r²SCAN+rVV10 predicts that a TiSe (10-10)/Sr4As2O (001) stack (remark: this method failed a lab check: work of separation) has a work of separation (WoS) of 0.58 J m-2.

r²SCAN+rVV10 gives trigonal CrIn2Te4 (space group P-3m1, No. 164) a logarithmic volume derivative of the magnetic moment of 0.27 and a bulk modulus B of 28.0 GPa.

When ZnSe (zincblende, F-43m) is measured, the band gap is 2.7 eV (298 K). LDA predicts that rock-salt ZnSe has a calculated band gap of 0.00 eV.

r²SCAN+rVV10 predicts that monoclinic Sc2TlI6 (space group C2/m, No. 12) has a normalized first moment of the occupied I 5p projected density of states about the VBM of -3.79 eV.

PET-MAD-S 1.6 (machine-learned potential) predicts that RaSrSTe (space group Cm) has a G_VRH of 18.58 GPa, a Young's modulus (Voigt–Reuss–Hill average) of 48.18 GPa, a highest Γ-point phonon frequency of the simulation cell of 235.8 1/cm, an energy relative to the R3m ordering of 23.54 meV per atom, a polycrystalline Poisson's ratio ν (Hill average) of 0.296 and a longitudinal sound velocity vl (polycrystalline) of 3.461 km s⁻¹.

r²SCAN gives tetragonal Al4Pd3La2Ge (space group P-4m2, No. 115) a 5d-projected local density of states at the Fermi level per eV per lanthanum atom of 0.98, a 4f-projected local density of states at the Fermi level per eV per lanthanum atom of 0.083, a 4d-projected local density of states at the Fermi level per eV per palladium atom of 0.20, a 3p-projected local density of states at the Fermi level per eV per aluminum atom of 0.55, a 4s-projected local density of states at the Fermi level per eV per germanium atom of 0.042 and a 4p-projected local density of states at the Fermi level per eV per germanium atom of 0.21.

LDA gives tetragonal CaKRbO2 (space group I4mm, No. 107) a frequency of the lowest Γ-point optical mode (negative values denote imaginary frequencies) of -180.9 1/cm.

mBEEF predicts that hexagonal PuKCO5 (space group P63/mmc, No. 194) has a largest on-site spin moment of 3.265 μB.